{"formula": "ThFeSi", "sg": "P4/nmm", "case": "double counting: fixed, bands: pbesol, kelvin: 600", "xc": "PBEsol+DMFT at 600 K with a fixed double counting, paramagnetic", "energy gap from paramagnetic DMFT [eV]": 0.0, "DMFT mass enhancement": 1.22, "DMFT-calculated electronic heat capacity coefficient per f.u. [mJ/(mol K²)]": 8.8, "largest long-time local moment (z component, paramagnetic DMFT) [μ_B]": 0.27, "largest unscreened (instantaneous) local moment along one axis within DMFT [μ_B]": 1.72}
{"formula": "Al15 Co19 Ni1", "sg": "I4", "case": "double counting: fixed, bands: pbesol, kelvin: 600", "xc": "PBEsol+DMFT at 600 K with a fixed double counting, paramagnetic", "energy gap from paramagnetic DMFT [eV]": 0.0, "DMFT mass enhancement": 2.21, "DMFT-calculated electronic heat capacity coefficient per f.u. [mJ/(mol K²)]": 204.7, "largest long-time local moment (z component, paramagnetic DMFT) [μ_B]": 0.75, "largest unscreened (instantaneous) local moment along one axis within DMFT [μ_B]": 1.53}
{"formula": "Cr1 N6 Nb11", "sg": "Cm", "case": "double counting: following, bands: pbesol, kelvin: 600", "xc": "PBEsol+DMFT at 600 K, paramagnetic", "energy gap from paramagnetic DMFT [eV]": 0.0, "DMFT mass enhancement": 1.51, "DMFT-calculated electronic heat capacity coefficient per f.u. [mJ/(mol K²)]": 31.1, "DMFT local moment m_loc on long timescales [μ_B]": 1.35, "instantaneous local moment from dynamical mean-field theory [μ_B]": 2.44}
{"formula": "Ga2 Mn1", "sg": "P-1", "case": "double counting: fixed, bands: r2scan, kelvin: 600", "xc": "r2SCAN+DMFT at 600 K with a fixed double counting, paramagnetic", "energy gap from paramagnetic DMFT [eV]": 0.0, "largest long-time local moment (z component, paramagnetic DMFT) [μ_B]": 2.40, "largest unscreened (instantaneous) local moment along one axis within DMFT [μ_B]": 2.97}
{"formula": "P1 Tc3", "sg": "I-42m", "xc": "r2SCAN+DMFT at 600 K with a fixed double counting, paramagnetic", "energy gap from paramagnetic DMFT [eV]": 0.0, "DMFT mass enhancement": 1.15, "DMFT-calculated electronic heat capacity coefficient per f.u. [mJ/(mol K²)]": 6.6, "largest unscreened (instantaneous) local moment along one axis within DMFT [μ_B]": 1.73, "largest long-time local moment (z component, paramagnetic DMFT) [μ_B]": 0.11}
{"formula": "Al4 Mn3 Si4 W1", "sg": "P4/mmm", "xc": "PBEsol+DMFT at 600 K with a fixed double counting, paramagnetic", "energy gap from paramagnetic DMFT [eV]": 0.0, "DMFT mass enhancement": 2.59, "DMFT-calculated electronic heat capacity coefficient per f.u. [mJ/(mol K²)]": 31.2, "largest unscreened (instantaneous) local moment along one axis within DMFT [μ_B]": 2.29, "DMFT local moment m_loc on long timescales [μ_B]": 1.33}
{"formula": "Al3 Mn2", "sg": "P4_132", "expt.": "Al3 Mn2 (phase not stated): band gap = 0 eV (metallic, no gap)", "xc": "PBEsol+DMFT at 600 K with a fixed double counting, paramagnetic", "energy gap from paramagnetic DMFT [eV]": 0.0, "DMFT mass enhancement": 1.94, "DMFT-calculated electronic heat capacity coefficient per f.u. [mJ/(mol K²)]": 11.8, "largest unscreened (instantaneous) local moment along one axis within DMFT [μ_B]": 2.28, "largest long-time local moment (z component, paramagnetic DMFT) [μ_B]": 1.00}
{"formula": "B4 Co1 Mn3", "sg": "Pm", "xc": "r2SCAN+DMFT at 600 K with a fixed double counting, paramagnetic", "energy gap from paramagnetic DMFT [eV]": 0.0, "largest unscreened (instantaneous) local moment along one axis within DMFT [μ_B]": 2.18, "largest long-time local moment (z component, paramagnetic DMFT) [μ_B]": 1.16}
{"formula": "FeAl2Si2", "sg": "C2/m", "xc": "r2SCAN+DMFT at 600 K with a fixed double counting, paramagnetic", "energy gap from paramagnetic DMFT [eV]": 0.0, "DMFT mass enhancement": 1.30, "DMFT-calculated electronic heat capacity coefficient per f.u. [mJ/(mol K²)]": 5.6, "largest unscreened (instantaneous) local moment along one axis within DMFT [μ_B]": 1.59, "largest long-time local moment (z component, paramagnetic DMFT) [μ_B]": 0.20}
{"formula": "Ba1 Co2 N2", "sg": "P-3m1", "case": "double counting: fixed, bands: pbesol, kelvin: 600", "xc": "PBEsol+DMFT at 600 K with a fixed double counting, paramagnetic", "energy gap from paramagnetic DMFT [eV]": 0.0, "DMFT mass enhancement": 1.83, "DMFT-calculated electronic heat capacity coefficient per f.u. [mJ/(mol K²)]": 26.4, "largest long-time local moment (z component, paramagnetic DMFT) [μ_B]": 0.67, "largest unscreened (instantaneous) local moment along one axis within DMFT [μ_B]": 1.74}
{"formula": "Mo2MnRu3Zn2", "sg": "Pn-3m", "case": "double counting: fixed, bands: pbesol, kelvin: 600", "xc": "PBEsol+DMFT at 600 K with a fixed double counting, paramagnetic", "energy gap from paramagnetic DMFT [eV]": 0.0, "DMFT mass enhancement": 2.46, "DMFT-calculated electronic heat capacity coefficient per f.u. [mJ/(mol K²)]": 37.6, "largest long-time local moment (z component, paramagnetic DMFT) [μ_B]": 1.64, "largest unscreened (instantaneous) local moment along one axis within DMFT [μ_B]": 2.56}
{"formula": "Y-124 (Y-124)", "xc": "r2SCAN+DMFT at 600 K with a fixed double counting, paramagnetic", "energy gap from paramagnetic DMFT [eV]": 0.0, "instantaneous local moment from dynamical mean-field theory [μ_B]": 0.838}
{"formula": "FeNiAs", "sg": "P4/nmm", "case": "double counting: fixed, bands: r2scan, kelvin: 600", "xc": "r2SCAN+DMFT at 600 K with a fixed double counting, paramagnetic", "energy gap from paramagnetic DMFT [eV]": 0.0, "largest long-time local moment (z component, paramagnetic DMFT) [μ_B]": 1.06, "largest unscreened (instantaneous) local moment along one axis within DMFT [μ_B]": 1.97}
{"formula": "Co2 Si1 Zn1", "sg": "P4/mmm", "xc": "PBEsol+DMFT at 600 K with a fixed double counting, paramagnetic", "energy gap from paramagnetic DMFT [eV]": 0.0, "DMFT mass enhancement": 1.49, "DMFT-calculated electronic heat capacity coefficient per f.u. [mJ/(mol K²)]": 8.6, "largest unscreened (instantaneous) local moment along one axis within DMFT [μ_B]": 1.32, "largest long-time local moment (z component, paramagnetic DMFT) [μ_B]": 0.18}
{"formula": "La1 Mo1 O3", "sg": "Pnma", "case": "double counting: following, kelvin: 600", "xc": "r2SCAN+DMFT at 600 K, paramagnetic", "energy gap from paramagnetic DMFT [eV]": 1.4, "largest long-time local moment (z component, paramagnetic DMFT) [μ_B]": 2.66, "largest unscreened (instantaneous) local moment along one axis within DMFT [μ_B]": 2.85}
{"formula": "Ti3NiCu2", "sg": "P-3m1", "case": "double counting: fixed, bands: pbesol, kelvin: 600", "xc": "PBEsol+DMFT at 600 K with a fixed double counting, paramagnetic", "energy gap from paramagnetic DMFT [eV]": 0.0, "DMFT mass enhancement": 1.33, "DMFT-calculated electronic heat capacity coefficient per f.u. [mJ/(mol K²)]": 29.3, "largest long-time local moment (z component, paramagnetic DMFT) [μ_B]": 0.37, "largest unscreened (instantaneous) local moment along one axis within DMFT [μ_B]": 1.69}
{"formula": "Mn2Ni3Ga", "sg": "Cmmm", "case": "double counting: fixed, bands: r2scan, kelvin: 600", "xc": "r2SCAN+DMFT at 600 K with a fixed double counting, paramagnetic", "energy gap from paramagnetic DMFT [eV]": 0.0, "largest long-time local moment (z component, paramagnetic DMFT) [μ_B]": 3.50, "largest unscreened (instantaneous) local moment along one axis within DMFT [μ_B]": 3.67}
{"formula": "Ti4Ir3", "sg": "I4/mmm", "case": "double counting: fixed, bands: pbesol, kelvin: 600", "xc": "PBEsol+DMFT at 600 K with a fixed double counting, paramagnetic", "energy gap from paramagnetic DMFT [eV]": 0.0, "DMFT mass enhancement": 1.12, "DMFT-calculated electronic heat capacity coefficient per f.u. [mJ/(mol K²)]": 24.8, "largest long-time local moment (z component, paramagnetic DMFT) [μ_B]": 0.15, "largest unscreened (instantaneous) local moment along one axis within DMFT [μ_B]": 1.61}
{"formula": "Ge2 Mn1 Ni1 Ti2", "sg": "Pmn2_1", "case": "double counting: fixed, bands: pbesol, kelvin: 600", "xc": "PBEsol+DMFT at 600 K with a fixed double counting, paramagnetic", "energy gap from paramagnetic DMFT [eV]": 0.0, "DMFT local moment m_loc on long timescales [μ_B]": 2.00, "instantaneous local moment from dynamical mean-field theory [μ_B]": 2.68}
{"formula": "L21 Co2TaAl", "xc": "r2SCAN+DMFT at 600 K with a fixed double counting, paramagnetic", "energy gap from paramagnetic DMFT [eV]": 0.0}